Simulation summary

Be5CdTe6 [P31m] by PBEsol → unit cell volume 284.4 Å³, number of formula units Z 1
Sr10Bi3Sb3 [P-62m] by r2SCAN+rVV10 → unit cell volume 592.6 Å³, number of atoms in the cell 16, volume per atom 37.04 Å³
YPt5Al2 [I4/mmm] by optB88-vdW → unit cell volume 259.8 Å³, number of formula units Z 2
CrO [C2/m] by r2SCAN+U → unit cell volume 46.84 Å³, number of formula units Z 2, volume per atom 11.71 Å³
CuAuO2 [R-3m] by r2SCAN → unit cell volume (hexagonal axes, Z = 3) 170.3 Å³
KAgWCl6 [F-43m] by PBEsol → unit cell volume (Z = 4) 856.0 Å³
Heusler ScCu2Ga [Fm-3m] by r2SCAN → unit cell volume (16 atoms) 230.6 Å³
Cs2AgCl [Cmcm] by MACE-MPA-0 (machine-learned potential) → unit cell volume (16 atoms) 752.0 Å³, volume per atom 47.00 Å³